First-principles data

We ran r2SCAN on CoZn2In [P42/mnm, #136] and found that its total magnetic moment is 1.0 μB/formula unit.